Calculated properties

According to r2SCAN + spin-orbit coupling, AgCuS (Pnma) (remark: The undoped crystal's own electrons and holes change the coefficient by 10 μV/K or more up to 10¹⁸ per cm³ at 600 K and up to 10¹⁹ at 900 K, and the second set's often at heavier doping and lower temperature too. Those values, of which some even have their sign reversed, hang on the gap, and on giving electrons and holes the same relaxation time. r2SCAN usually makes a gap too narrow) has an intrinsic electrical conductivity in the a direction divided by the relaxation time at 300 K of 4.8e-06 ×10¹⁸ per Ω m s, an intrinsic electrical conductivity in the a direction divided by the relaxation time at 600 K of 0.010 ×10¹⁸ per Ω m s, an intrinsic electrical conductivity in the a direction divided by the relaxation time at 900 K of 0.18 ×10¹⁸ per Ω m s, an intrinsic σ/τ along b at 300 K of 1.3e-05 ×10¹⁸ per Ω m s, an intrinsic σ/τ along b at 600 K of 0.022 ×10¹⁸ per Ω m s and an intrinsic σ/τ along b at 900 K of 0.36 ×10¹⁸ per Ω m s.
According to r2SCAN, tetragonal CdRh5 (P4/mmm, #123) (+2.4% uniaxial strain along [110]) has a lowest Γ-point phonon frequency excluding acoustic modes (imaginary reported as negative) of 77.51 cm⁻¹.
According to r2SCAN+rVV10, C12H20N10O6Zn (P-1) has a N 2p PDOS per atom integrated over occupied states of 3.4, a N 2p-band center vs. VBM (occupied states) of -3.59 eV, a H 1s PDOS per atom integrated over occupied states of 0.5 and a H 1s-band center vs. VBM (occupied states) of -5.94 eV.
According to HSE06, rhombohedral ScK2RbBr6 (R3, #146) has a calculated bandgap energy of 4.94 eV.
According to r2SCAN+rVV10, the α-Th(111)/hexagonal AlN(0001)A interface (remark: this method failed a lab check: work of separation) has a work of separation of 3.31 J/m^2.
Measurements on SrCl2 (Fm-3m) find an electronic permittivity of 2.72 (fluorite). According to r2SCAN+rVV10 with independent particles and r2SCAN+rVV10's gap, cubic strontium dichloride (on the r2SCAN+rVV10 structure) has an optical permittivity ε_opt of 3.03.
According to HSE06, monoclinic SrCF (C2/m, #12) has a calculated bandgap energy of 5.02 eV.
According to r2SCAN, rhombohedral HfScPTe (R3m, #160) (remark: metallic, and in good metals electrons carry most of the heat) has a B/G of 1.69, a v_l of 4.79 km s⁻¹, a transverse wave speed c_T of 2.76 km s⁻¹, an average elastic wave velocity v_m of 3.06 km s⁻¹, a Debye temperature θ_D of 329 K and a minimum lattice thermal conductivity κ_min of 0.75 W/m·K.